rock-salt magnesium selenide, holes
functional: PBEsol on HSE06 bands + SOC
maximum phonon energy: 40 meV

orthorhombic V2CaO4 (Fddd)
functional: r²SCAN+U
nearest-neighbour bond length d(V–O): 2.01 Å
nearest-neighbour bond length d(Ca–O): 2.19 Å

hexagonal Zn3PdY3Ge2 (P-62m)
functional: DFT (r2SCAN)
Y-4d N(EF) per eV per Y atom: 0.63
Pd-4d N(EF) per eV per Pd atom: 0.097
Zn-3d N(EF) per eV per Zn atom: 0.009
Ge-4s N(EF) per eV per Ge atom: 0.006
Ge-4p N(EF) per eV per Ge atom: 0.17

Ca3CeTh2P6 (C2/m)
functional: r²SCAN+rVV10
nearest-neighbour bond length d(Ce–P): 2.86 Å
nearest-neighbour bond length d(Th–P): 2.89 Å
nearest-neighbour bond length d(Ca–P): 2.97 Å

hexagonal PdCaP (P-6m2)
functional: DFT (r2SCAN)
reflectance at a wavelength of 450 nm: 38 %
reflectance at a wavelength of 550 nm: 51 %
reflectance at a wavelength of 633 nm: 37 %
reflectance at a wavelength of 650 nm: 35 %

orthorhombic Co5TmP3 (Pnma)
functional: DFT (r2SCAN)
average Bader volume per Tm atom: 12.9 Å³
average Bader volume per Co atom: 10.4 Å³
average Bader volume per P atom: 13.9 Å³

PtSe2 (R-3m)
functional: r²SCAN+rVV10
B0: 44 GPa

orthorhombic TaTiGe2Si2 (F222)
functional: DFT (r2SCAN)
Debye temperature ΘD from the average sound velocity: 509.1 K

CuAl2-type In2Ag, ε_biax = -3% in the (001) plane, all other strains zero
functional: hybrid DFT (HSE06)
lowest q = 0 optical phonon frequency ν_opt (minus sign if imaginary): 56.56 cm^-1

orthorhombic Rb5AsSe4Cl2 (Amm2)
functional: r²SCAN+rVV10 shifted to the HSE06 gap
refractive index n along [100] at λ = 589 nm: 1.93
refractive index nb at 589 nm: 1.95
n (E ∥ c, λ = 589 nm): 1.94

zinc orthosilicate-III (Pnma)
functional: DFT (r2SCAN)
elastic constant C44: 42.5 GPa
elastic constant C55: 28.3 GPa
elastic constant C66: 43.5 GPa

amorphous Si0.37Al0.36Sc0.27OxNy (N/(N+O) = 0.25)
functional: a learned potential
density: 3.054 g/cm3
number density n: 82.816 atoms/nm³
average cation coordination number: 4.589

monoclinic USc2Na2Se6 (C2/m)
functional: r²SCAN+rVV10
net magnetic moment μ: 0.00 μB per atom

tetragonal Au2Mn2Te (P4/nmm)
functional: r²SCAN+rVV10
maximum local magnetic moment: 4.30 μ_B
magnetization: 0.40 T
magnitude of the spin polarization at the Fermi level: 3 %
magnetic energy difference ΔE = E_other − EFM (lowest-energy other order): -113 meV per magnetic atom

orthorhombic In3Pd (Cmcm)
functional: DFT (r2SCAN)
modulus of elasticity in shear: 25.0 GPa
Young's modulus of elasticity: 67.4 GPa
Poisson's ratio: 0.35
density: 8.63 g/cm3
K: 73.5 GPa
universal anisotropy: 1.8

hexagonal AgCu2Y6 (P-62m)
functional: r²SCAN+rVV10
density: 5.56 g/cm3
signed distance to the hull of all other phases (positive above): 46 meV/atom
cohesive energy Ec: 4.30 eV/atom
DOS at EF: 0.44 per eV per atom

trigonal Li2TeF6 (P-31m)
functional: LDA+U
cell volume per atom: 11.0 Å^3/atom

monoclinic GaK2BC2 (C2/m)
functional: HSEsol
computed E_gap: 0.00 eV

monoclinic TlPuAs2O8 (C2/m)
functional: DFT (r2SCAN)
magnetization: 0.17 T

triclinic TaSbF10 (P-1)
functional: hybrid DFT (HSE06)
optical permittivity ε_opt: 2.08
refractive index n: 1.44
birefringence δ: 0.016
below-bandgap Fresnel reflectance: 0.033
αel: 10.8 Å³ per formula unit

trigonal Al3Co2 (P-3m1)
functional: DFT (r2SCAN)
remark: without LO-TO splitting
highest-frequency Γ mode without LO–TO splitting: 395 cm^-1

rock-salt TiC (Fm-3m), (100) surface
functional: DFT (r2SCAN)
vacuum work function: 4.61 eV
expt.: work function = 3.8 eV ((100) face)

P-4m2 AlGaAs2(112) [zincblende (110)] on I-42d MgGeAs2(110)
functional: r²SCAN+rVV10
remark: not checked against measurements
valence band offset ΔEv (positive if lower in the substrate): 0.06 eV
conduction band offset ΔEc (positive if lower in the substrate): 0.22 eV

Cs4USe5 (I4)
functional: r²SCAN+rVV10
vibrational free energy at 50 K: 15 meV/atom
vibrational free energy at 100 K: 5 meV/atom
vibrational free energy at 200 K: -30 meV/atom
vibrational free energy at 298 K: -77 meV/atom
vibrational free energy at 600 K: -264 meV/atom
vibrational free energy at 1000 K: -573 meV/atom